Computed values

crystal  space group  method  result
MgTaCu4  F-43m  PET-OMAD-S (machine-learned potential)  unit cell volume 320.5 Å³; number of formula units Z 4
orthorhombic Pd₂Pt₃Fe  #47  MACE-MPA-0 (machine-learned potential)  unit cell volume (Z = 2) 180.5 Å³
tetragonal Ga₆ZrBa  #123  GGA-PBE  unit cell volume (Z = 1) 172.6 Å³
HfAgZn  P4/nmm  r²SCAN  unit cell volume (6 atoms) 106.4 Å³
monoclinic Bi₂SrBaS₅  #8  SevenNet-l3i5 (machine-learned potential)  unit cell volume 540.1 Å³; number of atoms in the cell 18
Ba3CaSr2Fe2O12  P-4  r²SCAN  unit cell volume 291.2 Å³; number of formula units Z 1
orthorhombic Pb₂Pt₂Al₄CaSr  #38  HISS  unit cell volume (20 atoms) 443.0 Å³
ZrPdCuIn  P4/nmm  GGA-PBEsol  unit cell volume 133.3 Å³; number of formula units Z 2